DFT results

According to derived from perturbation theory for the dielectric response (r²SCAN), P2SeS2 in C2 has a difference between the in-plane principal refractive indices of 0.310.